[r2SCAN+rVV10] YbPd(110) [Pm-3m] on a ThRh3(110) [Pm-3m] substrate: work of separation per unit area = 3.33 J/m^2, closest atomic contact across the interface = 2.63 angstrom, contact potential = -1.04 eV
[r²SCAN] Sr4InSn3 (Pmm2): 11 component of the elastic stiffness tensor in Voigt notation = 70.3 GPa, 12 component of the elastic stiffness tensor in Voigt notation = 19.9 GPa, 13 component of the elastic stiffness tensor in Voigt notation = 18.4 GPa, 22 component of the elastic stiffness tensor in Voigt notation = 65.1 GPa, 23 component of the elastic stiffness tensor in Voigt notation = 16.1 GPa, 33 component of the elastic stiffness tensor in Voigt notation = 69.4 GPa
[r²SCAN] Cs3RuF6 (C2/m): magnetic ordering (Curie) temperature = 0.28 K, T_MFA = 0.37 K, Weiss temperature θ_W = 0.37 K, spin-wave bandwidth = 0.35 meV, spin wave stiffness parameter D_sw = 1.3 meV Å², exchange stiffness parameter = 0.00 pJ/m
[r²SCAN] BaCu2Al (P63/mmc): average atomic basin volume of barium from Bader analysis = 30.9 Å3, average atomic basin volume of copper from Bader analysis = 22.5 Å3, average atomic basin volume of aluminum from Bader analysis = 16.0 Å3
[r2SCAN+rVV10 with HSE06 band edges] Ag3NbSe2S2 (Cmm2), point defect H_i, in the growth environment that most promotes this defect: defect formation energy at mid-gap = 2.11 eV
[r²SCAN] B-V2O5 (C2/c): r²SCAN energy gap without spin-orbit interaction = 1.64 eV [experiment: V2O5 (Pmmn): band gap 2.23 eV]
[r²SCAN] CeUO5 (C2/c): EFG tensor eigenvalue V_zz for Ce = -11.3 ×10²¹ V/m², cerium electric field gradient (EFG) asymmetry parameter = 0.79, EFG tensor eigenvalue V_zz for U = -49.0 ×10²¹ V/m², uranium electric field gradient (EFG) asymmetry parameter = 0.71
[r2SCAN+rVV10] C16H14CoN4O2S2 (P-1): pressure coefficient of the band gap dE_g/dP = -46.1 meV/GPa, calculated change in band gap per unit volumetric strain = 0.53 eV, calculated a_V (lowest direct gap) = 0.37 eV, d(log moment)/d(log volume) = -0.03, bulk modulus = 11.5 GPa
[r2SCAN+rVV10] FrEuSb (P4/nmm): hole effective mass in the ab plane = 26 m₀
[CHGNet 0.3.0 (machine-learned potential)] Ta4SnC2As (P-6m2), (0001)-plane biaxial strain: +1.6%: strain-induced change in total energy = 1.568 meV per atom, average in-plane stress (σ_xx + σ_yy)/2 (tensile > 0) = 1.080 GPa
[HSE] In4AlN3As2 (Cm), ε_[010] = -2%, uniaxial: mean atomic volume = 18.3 Å³/atom
[r²SCAN] La2Pd12Si7 (P-3): interband part of Im ε(ω) at a photon energy of 3 eV = 10, interband part of Im ε(ω) at a photon energy of 5 eV = 8.0
[r²SCAN] Ba2Mg16Ag (R3m): density of states at the Fermi level = 0.52 per eV per atom
[optPBE-vdW] Ti3Au2NiInAl2 (Amm2): mean atomic volume = 16.7 Å³/atom
[r2SCAN+rVV10] BeTe(110) [F-43m] on an AlInP2(100) [P-4m2] [zincblende (110)] substrate, coincidence cell 3: work of separation per unit interface area = 0.65 J/m^2, minimum atom–atom separation across the interface = 2.14 angstrom, potential step due to the interface dipole = -0.28 eV
[r²SCAN] Sc2MnInC (P4/mmm): interband part of Im ε(ω) at a photon energy of 3 eV = 15, interband part of Im ε(ω) at a photon energy of 5 eV = 7.3